DFT results

We ran DFT-r2SCAN on Ti2WReN4 in P-6m2 and found that its density is 11.05 g/cm^3, its atomisation energy per atom is 6.42 eV per atom and its Fermi-level density of states is 0.25 per eV per atom.